Calculated properties

MACE-MPA-0 (machine-learned potential) run on Ag3Cd2BiO6 [C2/m, no. 12] finished: volume of the unit cell (Z = 2) = 399.6 Å³, volume per atom = 16.65 Å³